crystal & symmetry & functional & result \\
\hline
Ba$_2$Au$_3$Zn$_4$Sn & P$\bar{4}$m2 & r2SCAN & formation energy relative to the convex hull 44 meV/atom; cohesion energy 2.86 eV atom⁻¹; density of states at the Fermi level 0.52 per eV per atom; bare Sommerfeld coefficient 12.2 mJ/(mol K²); density 8.91 g/cm3; energy of formation including the spin-orbit interaction -0.515 eV atom⁻¹ \\
CuMg$_6$ZnO$_8$ & P4/mmm & r2SCAN & formation energy relative to the convex hull 36 meV/atom; cohesion energy 4.89 eV atom⁻¹; density of states at the Fermi level 0.06 per eV per atom; bare Sommerfeld coefficient 2.2 mJ/(mol K²); density 4.47 g/cm3 \\
Mg17MnAl11 & Cm & r2SCAN & formation energy relative to the convex hull 25 meV/atom; cohesion energy 2.50 eV atom⁻¹; density of states at the Fermi level 0.35 per eV per atom; bare Sommerfeld coefficient 24.1 mJ/(mol K²); density 2.24 g/cm3 \\
Pd$_4$Pt$_4$Sb & I4/mmm & r2SCAN & formation energy relative to the convex hull 6 meV/atom; cohesion energy 4.83 eV atom⁻¹; density of states at the Fermi level 0.90 per eV per atom; bare Sommerfeld coefficient 19.08 mJ/(mol K²); density 15.78 g/cm3; energy of formation including the spin-orbit interaction -0.190 eV atom⁻¹ \\
Cu$_2$Au$_3$Ga & Cmmm & r2SCAN & formation energy relative to the convex hull 43 meV/atom; cohesion energy 3.55 eV atom⁻¹; density of states at the Fermi level 0.29 per eV per atom; bare Sommerfeld coefficient 4.08 mJ/(mol K²); density 14.39 g/cm3; energy of formation including the spin-orbit interaction -0.075 eV atom⁻¹ \\
Cu$_9$Ag & Cmmm & r2SCAN & formation energy relative to the convex hull 45 meV/atom; cohesion energy 3.75 eV atom⁻¹; density of states at the Fermi level 0.28 per eV per atom; bare Sommerfeld coefficient 6.5 mJ/(mol K²); density 9.38 g/cm3 \\
La2Ni3IrSi4 & P4mm & r2SCAN & formation energy relative to the convex hull 33 meV/atom; cohesion energy 5.59 eV atom⁻¹; density of states at the Fermi level 0.58 per eV per atom; bare Sommerfeld coefficient 13.6 mJ/(mol K²); density 7.59 g/cm3; energy of formation including the spin-orbit interaction -0.832 eV atom⁻¹ \\
ScNi$_2$RuC & P4/mmm & r2SCAN & formation energy relative to the convex hull 26 meV/atom; cohesion energy 5.75 eV atom⁻¹; density of states at the Fermi level 0.45 per eV per atom; bare Sommerfeld coefficient 5.30 mJ/(mol K²); density 7.63 g/cm3 \\